Simulation summary

| Crystal | Symmetry | System | Functional | Remark | Result |
|---|---|---|---|---|---|
| AgCuSnTe3 | P21/m | +1.6% uniaxial strain along [100], other dimensions held | DFT (PBEsol) | - | electronic density of states near the Fermi level (within about 0.4 eV) 0.447 states/eV per atom; strain-induced change in total energy 1.292 meV atom⁻¹; σ (uniaxial, tension positive) 1.118 GPa |
| ScSe5 | Cmcm | - | HSE12s | doubtful | electronic density of states near the Fermi level (within about 0.4 eV) 0.249 states/eV per atom |
| trigonal Nb₁₀Pb₇ | P3̄1m, No. 162 | - | r²SCAN-L | - | electronic density of states near the Fermi level (within about 0.4 eV) 0.643 states/eV per atom |
| hexagonal W₂Ru₃Co₃ | P6̄m2, No. 187 | vanadium at the W position (site 2 of 2), substituted fraction x = 1/6 | HSE06 hybrid DFT | - | electronic density of states near the Fermi level (within about 0.4 eV) 0.473 states/eV per atom |
| rhombohedral TiZr₆Bi | R3̄, No. 148 | - | r²SCAN+D3(BJ)-ATM | - | electronic density of states near the Fermi level (within about 0.4 eV) 1.405 states/eV per atom |
| rhombohedral Ti₃VTe₆ | R3̄, No. 148 | Zr at the Ti position (6-fold site), substituted fraction x = 1/12 | DFT (PBEsol) | - | electronic density of states near the Fermi level (within about 0.4 eV) 0.711 states/eV per atom; spin polarization P close to the Fermi level 11.93 %; net magnetic moment of the simulation cell (spin only) 7.109 μB; largest on-site spin moment 1.746 μB |
| monoclinic Ti₄GaGe₇ | C2, No. 5 | Si at the Ge position (site 1 of 5), substituted fraction x = 1/28 | r²SCAN+rVV10+SOC | - | electronic density of states near the Fermi level (within about 0.4 eV) 0.270 states/eV per atom |
| tetragonal Ba₂CoNaN | P4/mmm, No. 123 | - | r²SCAN-L | - | electronic density of states near the Fermi level (within about 0.4 eV) 0.573 states/eV per atom |